Simulation summary

When triclinic C₁₄H₁₄B₂N₂O₁₂Pt (#2) is calculated with r²SCAN+rVV10 shifted to the HSE06 gap, the index of refraction at 30° to the a-axis for a wavelength of 589 nm is 1.54, the refractive index (589 nm, 18° from c) is 1.84 and the refractive index at 589 nm for light polarized at 41° to b is 1.98.
When monoclinic O1 Rb1 Tl1 (#12) is calculated with r²SCAN+rVV10 shifted to the HSE06 gap, the refractive index (589 nm, 5° from c) is 2.33, the n(589 nm) nearly ⊥ bc is 2.34 and the refractive index n along [010] at λ = 589 nm is 2.38.
When LiPbWF8 (I-4) is calculated with r²SCAN+U shifted to the HSE06 gap, the RI at 589 nm (polarization ⊥ c) is 1.69 and the refractive index n_c at 589 nm is 1.76.
When orthorhombic C1 Gd2 O5 (#40) is calculated with r²SCAN shifted to the HSE06 gap, the n (E ∥ a, λ = 589 nm) is 1.92, the refractive index n along [010] at λ = 589 nm is 1.85 and the refractive index n_c at 589 nm is 1.90.
We ran r²SCAN+rVV10 shifted to the HSE06 gap on triclinic As2 Cu1 F12 (#2) and found that its refractive index (589 nm, 34° from c) is 1.45, its index of refraction at 23° to the a-axis for a wavelength of 589 nm is 1.47 and its refractive index at 589 nm for light polarized at 31° to b is 1.47.
When rhombohedral Cd1 F1 S1 Tl1 (#166) is calculated with r²SCAN+rVV10 shifted to the HSE06 gap, the RI at 589 nm (polarization ⊥ c) is 2.35 and the refractive index n_c at 589 nm is 2.31.
When C28H28N2NiO2S4 (P-1) is calculated with r²SCAN+rVV10 shifted to the HSE06 gap, the refractive index at 589 nm for light polarized at 44° to b is 1.75, the refractive index (589 nm, 38° from c) is 1.87 and the index of refraction at 28° to the a-axis for a wavelength of 589 nm is 2.01.
When YAuTe2 (R3m) is calculated with r²SCAN+rVV10 shifted to the HSE06 gap, the RI at 589 nm (polarization ⊥ c) is 3.79 and the refractive index n_c at 589 nm is 4.34.
When monoclinic Ba1 O12 P2 W2 (#14) is calculated with r²SCAN shifted to the HSE06 gap, the index of refraction at 3° to the a-axis for a wavelength of 589 nm is 1.81, the refractive index n along [010] at λ = 589 nm is 1.88 and the refractive index at 589 nm nearly normal to the ab plane is 1.97.
When monoclinic K3 Nd1 P2 S8 (#14) is calculated with r²SCAN+rVV10 shifted to the HSE06 gap, the refractive index n along [010] at λ = 589 nm is 2.15, the refractive index (589 nm, 21° from c) is 2.17 and the index of refraction at 21° to the a-axis for a wavelength of 589 nm is 2.18.
When KDyP4O12 (C2/c) is calculated with r²SCAN shifted to the HSE06 gap, the refractive index n along [010] at λ = 589 nm is 1.61, the index of refraction at 7° to the a-axis for a wavelength of 589 nm is 1.61 and the refractive index at 589 nm nearly normal to the ab plane is 1.64.
When orthorhombic N1 O1 U1 (#62) is calculated with r²SCAN shifted to the HSE06 gap, the n (E ∥ a, λ = 589 nm) is 3.48, the refractive index n along [010] at λ = 589 nm is 3.38 and the refractive index n_c at 589 nm is 3.64.
We ran r²SCAN shifted to the HSE06 gap on monoclinic F7 Li2 Pa1 (#15) and found that its refractive index n along [010] at λ = 589 nm is 1.58, its index of refraction at 26° to the a-axis for a wavelength of 589 nm is 1.59 and its refractive index (589 nm, 57° from c) is 1.60.
We ran r²SCAN+rVV10 shifted to the HSE06 gap on trigonal Cl8 Nb3 (#164) and found that its RI at 589 nm (polarization ⊥ c) is 2.89 and its refractive index n_c at 589 nm is 2.19.
When monoclinic Ge1 H3 O8 Y3 (#11) is calculated with r²SCAN shifted to the HSE06 gap, the refractive index (589 nm, 50° from c) is 1.85, the refractive index n along [010] at λ = 589 nm is 1.86 and the index of refraction at 35° to the a-axis for a wavelength of 589 nm is 1.86.
We ran r²SCAN shifted to the HSE06 gap on orthorhombic Ca3 H2 Pb1 (#63) and found that its n (E ∥ a, λ = 589 nm) is 3.24, its refractive index n along [010] at λ = 589 nm is 3.21 and its refractive index n_c at 589 nm is 3.27.